## HfTe3 [P4/nmm]
MACE-MPA-0 (machine-learned potential) results
unit cell volume: 237.6 Å³
number of atoms in the cell: 8
volume per atom: 29.70 Å³

## ordered Hf0.5Zr0.5Zn [No. 99]
optB88-vdW results
unit cell volume (4 atoms): 74.03 Å³